Computed values

Compound	Symmetry	Method	Result
SrBiSb	P2₁/m	r²SCAN	conventional cell volume 202.7 Å³; number of formula units Z 2; volume per atom 33.79 Å³
Nb₃Cr	P6₃/mmc	HSE06	conventional cell volume 400.5 Å³; number of atoms in the cell 24; volume per atom 16.69 Å³
Cd3Hg2Zn3S8	P3m1	r²SCAN	conventional cell volume 372.4 Å³; number of atoms in the cell 16
SrTaF₇	Cmcm	r²SCAN	conventional cell volume 704.2 Å³; number of formula units Z 4
IrSi4P4	P1	r²SCAN	conventional cell volume 152.3 Å³; number of atoms in the cell 9
GeS₂O₆	P2₁/c	GGA-PBE	conventional cell volume (Z = 2) 246.8 Å³
Cu₃GeN	Pm-3m	r²SCAN	conventional cell volume (Z = 1) 61.98 Å³
Na2LiAlF6	R-3	r²SCAN	conventional cell volume (hexagonal axes, Z = 3) 312.3 Å³
Ga₅B₃N₆As₂	P3m1	r²SCAN	conventional cell volume (Z = 1) 188.9 Å³
LiAuH2S2	Pm	optB86b-vdW	conventional cell volume (Z = 1) 96.40 Å³; volume per atom 16.07 Å³
Ba5Ti2N6	P-1	r²SCAN	conventional cell volume 522.6 Å³; number of formula units Z 2; volume per atom 20.10 Å³
Nb₂S₃Te	P3m1	r2SCAN+rVV10	conventional cell volume 128.1 Å³; number of formula units Z 1